Computed values

## TiCo3H in Pm-3m
r2SCAN meta-GGA results
states at the Fermi level: 0.48 per eV per atom

## La4Au5Ge2 in P2/m
r2SCAN meta-GGA results
states at the Fermi level: 0.57 per eV per atom

## Ti3MnIr4 in P4/mmm
r2SCAN meta-GGA results
states at the Fermi level: 0.69 per eV per atom

## La8NiIn3 in P63mc
r2SCAN meta-GGA results
states at the Fermi level: 0.75 per eV per atom

## Sr2Ag3InGe4 in P-4m2
r2SCAN meta-GGA results
states at the Fermi level: 0.27 per eV per atom

## Ba2RhCu in P63/mmc
r2SCAN+rVV10 results
states at the Fermi level: 0.31 per eV per atom

## BaSn2Sb2 in R-3m
r2SCAN+rVV10 results
states at the Fermi level: 0.008 per eV per atom

## La2Rh4GaSb3 in P-4m2
r2SCAN meta-GGA results
states at the Fermi level: 0.58 per eV per atom

## La5Au4Ga in P4/mmm
r2SCAN meta-GGA results
states at the Fermi level: 0.67 per eV per atom

## NbPt8Ga2 in C2/m
r2SCAN meta-GGA results
states at the Fermi level: 0.71 per eV per atom

## W8Fe in I4/mmm
r2SCAN meta-GGA results
states at the Fermi level: 0.33 per eV per atom

## MgZr3Pd4 in I4/mmm
r2SCAN meta-GGA results
states at the Fermi level: 0.76 per eV per atom